Computed values

| crystal | symmetry | functional | formation energy [eV per atom] |
|---|---|---|---|
| Al1 C1 Ti2 | R-3m, No. 166 | r²SCAN | -0.8 |
| Al1 As1 S1 Zn1 | R3m, No. 160 | r²SCAN | -0.8 |
| La2 O4 Sr1 | C2/m, No. 12 | vdW-DF-C09 | -3.4 |
| La1 Pd1 Sc1 | P4/nmm, No. 129 | r²SCAN | -0.6 |
| Cu1 Sc1 Se2 | C2/m, No. 12 | r²SCAN | -1.3 |
| Ga1 Pt2 Sc1 | I4/mmm, No. 139 | r²SCAN | -1.0 |
| F8 K2 Zn3 | C2/m, No. 12 | r²SCAN | -2.7 |
| Cu1 Fe4 Ni15 | P4/mmm, No. 123 | r²SCAN | -0.1 |
| RbInSnF6 | P312 | r²SCAN | -2.7 |
| Cu3 Ni1 O5 | P1, No. 1 | r²SCAN+U | -0.8 |
| Co1 Na2 O4 Pb1 | I-4, No. 82 | r²SCAN+U | -1.4 |
| Ag1 O6 Pd3 | Cmmm, No. 65 | MACE-MPA-0 (machine-learned potential) | -0.5 |
| perovskite LuGaO<sub>3</sub> | Pnma, No. 62 | GGA-PBEsol | -2.8 |
| Bi1 Cd1 Na1 O4 | Imma, No. 74 | r²SCAN | -1.3 |